Computed values

When amorphous Zr50N35Ta10B5 is calculated with r2SCAN (remark: a learned potential made the glass; some cells are partly ordered; not converged), the S(300 K) is 1.3 μV/K.